DFT results

crystal, space group, method, result
AgPd3Se6, "P21/m, No. 11", DFT (r2SCAN), partial DOS of Ag 4d states at EF per eV and Ag atom 0.071; partial DOS of Pd 4d states at EF per eV and Pd atom 0.22; partial DOS of Se 4p states at EF per eV and Se atom 0.26
LaAu5Zn, "I-4m2, No. 119", DFT (r2SCAN), partial DOS of La 5d states at EF per eV and La atom 0.90; partial DOS of La 4f states at EF per eV and La atom 0.094; partial DOS of Au 5d states at EF per eV and Au atom 0.065; partial DOS of Zn 3d states at EF per eV and Zn atom 0.004
LaNiPdAl, P-3m1, DFT (r2SCAN), partial DOS of La 5d states at EF per eV and La atom 0.63; partial DOS of La 4f states at EF per eV and La atom 0.083; partial DOS of Ni 3d states at EF per eV and Ni atom 0.39; partial DOS of Pd 4d states at EF per eV and Pd atom 0.13; partial DOS of Al 3p states at EF per eV and Al atom 0.54
Ba2PtSn6, "P-3m1, No. 164", DFT (r2SCAN), partial DOS of Ba 5d states at EF per eV and Ba atom 0.24; partial DOS of Pt 5d states at EF per eV and Pt atom 0.21; partial DOS of Sn 5s states at EF per eV and Sn atom 0.066; partial DOS of Sn 5p states at EF per eV and Sn atom 0.37